The (0001) face of C14 NbFe₂ (terminated by Nb over Fe) was studied in r2SCAN meta-GGA, where its work function equals 4.14 eV.